First-principles data

| formula | symmetry | method | result |
|---|---|---|---|
| Al3As2Sb | I-4m2 | PET-MAD-S 1.6+D3(BJ) (machine-learned potential) | cell volume V 295.8 Å³; number of formula units Z 2 |
| orthorhombic NaOH | - | PET-OMat-S (machine-learned potential) | cell volume V (Z = 4) 135.1 Å³ |
| In4GaSb5 | Imm2 | DFT (PBEsol) | cell volume V 666.8 Å³; number of formula units Z 2 |
| ZrTa2Al4 | I4/mmm | r2SCAN meta-GGA | cell volume V (14 atoms) 243.9 Å³ |
| CsBr | Cmcm | HSEsol | cell volume V 335.1 Å³; number of formula units Z 4 |
| Ag2BeSiS4 | I-42m | HSE06 hybrid DFT | cell volume V 307.5 Å³; number of formula units Z 2 |
| Ca2CdSnF8 | P4mm | PET-MAD-S 1.6+D3(BJ) (machine-learned potential) | cell volume V (Z = 1) 170.6 Å³ |
| In2BP3 | P3m1 | MACE-MPA-0 (machine-learned potential) | cell volume V 259.3 Å³; number of formula units Z 2 |